{"compound": "trigonal RbK2Br3", "space_group": "P-3m1", "method": "r2SCAN+rVV10", "constant-volume specific heat (Cv, 298 K) [J g⁻¹ K⁻¹]": 0.365}
{"compound": "rhombohedral TlYTe2", "space_group": "R-3m", "method": "r2SCAN+rVV10", "constant-volume specific heat (Cv, 298 K) [J g⁻¹ K⁻¹]": 0.178}
{"compound": "Hf2N2S", "space_group": "P-3m1", "method": "r2SCAN", "constant-volume specific heat (Cv, 298 K) [J g⁻¹ K⁻¹]": 0.234}
{"compound": "Ca4SiP4", "space_group": "P42/nmc", "method": "r2SCAN", "constant-volume specific heat (Cv, 298 K) [J g⁻¹ K⁻¹]": 0.647}